{"compound": "Ti3Ni2Cu", "space_group": "P-3m1, no. 164", "method": "DFT-r2SCAN", "cell volume V [Å³]": 82.34, "number of formula units Z": 1}
{"compound": "HfCuGe", "space_group": "P4/nmm, no. 129", "method": "DFT-PBEsol", "volume of the conventional unit cell [Å³]": 93.36, "number of atoms in the cell": 6}